According to the RPA on the spins' coupling (on r2SCAN+U's orbitals), Sr2CuF6 [Cmce] (remark: too small to rank the orders) has an E_AFM − EFM (RPA) of 0.0 meV per magnetic atom.